Simulation summary

| Formula | Space group | System | Theory | Result |
|---|---|---|---|---|
| monoclinic Pd$_2$IrSe$_6$ | C2/m, #12 | - | r2SCAN+rVV10 | G 31.6 GPa; elastic modulus 81.6 GPa; Poisson's ratio (μ) 0.29; theoretical density 8.14 g/cm^3; hydrostatic bulk modulus 57.9 GPa; universal elastic anisotropy (A$_U$) 1.7 |
| Ti2Ta4Ge3C3 | C2/c | - | DFT-r2SCAN | occupation n_3d per Ti atom 2.9; barycentre of the filled part of the Ti 3d band referenced to the Fermi energy -2.84 eV; occupation n_5d per Ta atom 3.9; barycentre of the filled part of the Ta 5d band referenced to the Fermi energy -3.71 eV; occupation n_4s per Ge atom 1.4; barycentre of the filled part of the Ge 4s band referenced to the Fermi energy -9.18 eV |
| orthorhombic BaAgGe | Imm2, #44 | - | DFT-r2SCAN | unscreened Drude ħω_p 2.01 eV; smallest principal Drude plasma energy ħω_p 1.65 eV; lowest volume plasmon energy E$_p$ 10.07 eV; percentage of solar radiation absorbed by an opaque slab 53 %; visible transmittance T$_{vis}$ at a film thickness of 10 nm 23 %; width of the photon-energy range with hyperbolic dispersion 0.00 eV |
| monoclinic Co$_2$Te$_5$ | C2/c, #15 | - | DFT-r2SCAN | average partial charge on cobalt by Bader partitioning 0.17 e; average partial charge on tellurium by Bader partitioning -0.07 e |
| orthorhombic KSrNb$_2$O$_6$F | Immm, #71 | - | DFT-r2SCAN | energy above the hull (EAH) 1 meV/atom; cohesive energy of the solid 6.16 eV/atom; theoretical density 4.27 g/cm^3 |
| monoclinic TiAu$_2$Zn$_6$ | C2/m, #12 | - | DFT-r2SCAN | unscreened Drude ħω_p 5.18 eV; smallest principal Drude plasma energy ħω_p 5.00 eV; lowest volume plasmon energy E$_p$ 12.22 eV; quasi-static Q$_{LSPR}$ (−ε$_1$/ε$_2$) at 633 nm 0.01; percentage of solar radiation absorbed by an opaque slab 35 %; visible transmittance T$_{vis}$ at a film thickness of 10 nm 15 % |
| rhombohedral F6InSc | R-3 | free carriers (electrons) | r2SCAN with spin–orbit coupling | thermoelectric power at 300 K and a carrier density of 1e+18 cm⁻³ -448 uV/K; thermoelectric power at 300 K and a carrier density of 1e+19 cm⁻³ -254 uV/K; thermoelectric power at 300 K and a carrier density of 1e+20 cm⁻³ -93 uV/K; thermoelectric power at 300 K and a carrier density of 1e+21 cm⁻³ -56 uV/K |
| orthorhombic ScPd$_3$Ga | Cmcm, #63 | - | DFT-r2SCAN | ε$_2$^inter(0.5 eV) 71; ε$_2$^inter(0.75 eV) 40; ε$_2$^inter(1 eV) 24; ε$_2$^inter(1.25 eV) 15; ε$_2$^inter(1.5 eV) 12; ε$_2$^inter(2 eV) 13 |
| tetragonal WPtCd | P4/nmm, #129 | - | MACE-MPA-0 (machine-learned potential) | lowest q = 0 optical phonon frequency ν$_{opt}$ (minus sign if imaginary) 12.21 cm^-1 |
| CaMn2Ge2H | P4/mmm | - | DFT-r2SCAN | theoretical density 5.23 g/cm^3; formation energy ΔE$_{cp}$ relative to the most competing phases 1 meV/atom; cohesive energy of the solid 3.55 eV/atom; total density of states (TDOS) at E$_F$ 0.19 per eV per atom |
| monoclinic SrBiO$_3$ | P2$_1$/c, #14 | - | DFT-r2SCAN | fixed-lattice el-ph contribution to dE_g/dT at 300 K -0.34 meV/K; constant-volume zero-point band-gap renormalisation -254 meV; explicit electron-phonon contribution to the E$_g$ shift at 300 K (zero-point plus thermal) -292 meV |
| trigonal Bi$_2$H$_2$ClI$_3$ | P3m1, #156 | - | r2SCAN+D3(BJ) | conduction-band effective mass 0.38 m_0 |